Simulation summary

Compound	Symmetry	Functional	Result
tetragonal perovskite strontium hafnium oxide	-	PBEsol	unit-cell volume (Z = 4) 270.1 Å³
Cu2GeSe3	Cmc21	PBEsol	cell volume (Z = 4) 507.2 Å³; volume per atom 21.13 Å³
Cu2VS4	P-42m, No. 111	r²SCAN+D3(BJ)	unit cell volume (Z = 1) 141.7 Å³
MnPtCu2	P4/mmm, No. 123	SevenNet-0 (machine-learned potential)	volume of the conventional unit cell 53.65 Å³; number of formula units Z 1
AuAg2In2	Aea2, No. 41	PBEsol	volume of the unit cell (20 atoms) 411.9 Å³
Ca2TaVO6	P21/c, No. 14	PBE	cell volume V (20 atoms) 236.4 Å³
Ge6Si5C3	Cm, No. 8	r²SCAN	unit cell volume (Z = 2) 466.0 Å³
MgPt2Co	C2/m	MACE-MPA-0 (machine-learned potential)	unit cell volume 116.5 Å³; number of atoms in the cell 8
silver bismuth disulfide	R-3m, No. 166	PBE	unit cell volume (hexagonal axes, Z = 3) 270.9 Å³; volume per atom 22.58 Å³
Bi2CoMnO6	R3, No. 146	r²SCANh	unit cell volume (hexagonal axes, 30 atoms) 356.7 Å³; volume per atom 11.89 Å³
Fe3S4	Aem2	r²SCAN+rVV10	unit cell volume (Z = 4) 454.2 Å³
Li4Cd6Se5S3	P-4m2, No. 115	r²SCAN	volume of the unit cell (18 atoms) 432.7 Å³; volume per atom 24.04 Å³